Simulation summary

r²SCAN gives La3MnAl3Sn2 (P-62m) a magnitude of ms(Mn) with SOC of 3.74 Bohr magnetons.
r²SCAN gives Fe6RhIr5 (Cmmm) a magnitude of ms(Fe) with SOC of 3.35 Bohr magnetons.
r²SCAN predicts that MnAg3Au6 (P-1) has a magnitude of ms(Mn) with SOC of 4.29 Bohr magnetons.
r2SCAN+rVV10 gives Cs2Cu2CrTe4 (C2/m) a magnitude of ms(Cr) with SOC of 3.20 Bohr magnetons and a total spin magnetic moment with spin-orbit coupling of 2.92 μB per formula unit.
r²SCAN gives La2NiIrO6 (P2_1/c) a magnitude of ms(Ni) with SOC of 1.62 Bohr magnetons.
r2SCAN+U gives Na2BaNpCl8 (P2/m) a magnitude of ms(Np) with SOC of 2.73 Bohr magnetons and a total spin magnetic moment with spin-orbit coupling of 2.87 μB per formula unit.
r2SCAN+U gives Ra2AmWO6 (Fm-3m) a magnitude of ms(Am) with SOC of 5.41 Bohr magnetons, a magnitude of ms(W) with SOC of 0.37 Bohr magnetons and a total spin magnetic moment with spin-orbit coupling of 6.80 μB per formula unit.
r²SCAN gives Ca2Ac3NpN6 (P-1) a magnitude of ms(Np) with SOC of 1.66 Bohr magnetons and a total spin magnetic moment with spin-orbit coupling of 1.88 μB per formula unit.
r2SCAN+U+rVV10 predicts that Pb2CuO2Cl2 (I4/mmm) has a magnitude of ms(Cu) with SOC of 0.61 Bohr magnetons.
r²SCAN gives NaTl2Cu2F7 (I4/mmm) a magnitude of ms(Cu) with SOC of 0.74 Bohr magnetons.
r²SCAN predicts that AgPdPtO4 (Imma) has a magnitude of ms(Pd) with SOC of 0.51 Bohr magnetons.
r2SCAN+rVV10 gives EuBi3O4Cl4 (Pmm2) a magnitude of ms(Eu) with SOC of 5.99 Bohr magnetons and a total spin magnetic moment with spin-orbit coupling of 5.98 μB per formula unit.
r2SCAN+rVV10 gives LaAcI5 (P2_1/m) a magnitude of ms(La) with SOC of 0.20 Bohr magnetons.
r²SCAN gives HfTiBi (Pnma) a magnitude of ms(Ti) with SOC of 0.59 Bohr magnetons.
r²SCAN predicts that UVN2 (Pnma) has a magnitude of ms(U) with SOC of 0.91 Bohr magnetons and a magnitude of ms(V) with SOC of 0.59 Bohr magnetons.
r2SCAN+rVV10 predicts that CoVTe4 (P2/m) has a magnitude of ms(Co) with SOC of 0.41 Bohr magnetons and a magnitude of ms(V) with SOC of 1.70 Bohr magnetons.
r²SCAN gives Cu2MnSnSe2S2 (C2) a magnitude of ms(Mn) with SOC of 4.16 Bohr magnetons.
r²SCAN predicts that FeNi3Pt12 (P4/mmm) has a magnitude of ms(Fe) with SOC of 3.53 Bohr magnetons, a magnitude of ms(Ni) with SOC of 0.95 Bohr magnetons and a total spin magnetic moment with spin-orbit coupling of 9.00 μB per formula unit.
r2SCAN+U gives CaMn2Cm2Ti2O12 (P1) a magnitude of ms(Mn) with SOC of 2.53 Bohr magnetons and a magnitude of the Cm spin magnetic moment with spin-orbit coupling of 6.22 Bohr magnetons.
r²SCAN gives TiAu3Al2 (P63/mmc) a magnitude of ms(Ti) with SOC of 0.85 Bohr magnetons.
r²SCAN gives Sc4NiRu2Sn (R-3m) a magnitude of ms(Ni) with SOC of 0.56 Bohr magnetons, a magnitude of ms(Ru) with SOC of 0.28 Bohr magnetons and a total spin magnetic moment with spin-orbit coupling of 0.79 μB per formula unit.
r2SCAN+rVV10 predicts that K3PaZr2Te6 (C2/m) has a magnitude of ms(Pa) with SOC of 1.10 Bohr magnetons and a magnitude of ms(Zr) with SOC of 0.72 Bohr magnetons.
r²SCAN predicts that Cs2KAm2Si4O14 (Cmmm) has a magnitude of ms(Am) with SOC of 4.01 Bohr magnetons and a total spin magnetic moment with spin-orbit coupling of 8.66 μB per formula unit.
r2SCAN+U gives PbLaCoSbO6 (Pc) a magnitude of ms(Co) with SOC of 2.62 Bohr magnetons.
r²SCAN predicts that NbMn2Pt3 (P4/mmm) has a magnitude of ms(Nb) with SOC of 0.19 Bohr magnetons and a magnitude of ms(Mn) with SOC of 4.03 Bohr magnetons.
r2SCAN+U gives Gd2CrSbO7 (Imma) a magnitude of ms(Gd) with SOC of 6.81 Bohr magnetons, a magnitude of ms(Cr) with SOC of 2.49 Bohr magnetons and a total spin magnetic moment with spin-orbit coupling of 9.97 μB per formula unit.
r²SCAN gives CuIrO4 (I41md) a magnitude of ms(Cu) with SOC of 0.75 Bohr magnetons.
r²SCAN gives Fr3OsF7 (P4/mbm) a magnitude of ms(Os) with SOC of 0.94 Bohr magnetons and a total spin magnetic moment with spin-orbit coupling of 1.86 μB per formula unit.
r2SCAN+rVV10 predicts that Cs6CmS4 (P6_3mc) has a magnitude of the Cm spin magnetic moment with spin-orbit coupling of 6.45 Bohr magnetons.
r2SCAN+U predicts that LiCaUF8 (I-4) has a magnitude of ms(U) with SOC of 0.77 Bohr magnetons and a total spin magnetic moment with spin-orbit coupling of 0.90 μB per formula unit.
r²SCAN gives FePt (I41/amd) a magnitude of ms(Fe) with SOC of 3.27 Bohr magnetons, a magnitude of ms(Pt) with SOC of 0.45 Bohr magnetons and a total spin magnetic moment with spin-orbit coupling of 3.58 μB per formula unit.
r2SCAN+rVV10 gives K6ReP4 (P6_3mc) a magnitude of ms(Re) with SOC of 0.18 Bohr magnetons and a total spin magnetic moment with spin-orbit coupling of 0.69 μB per formula unit.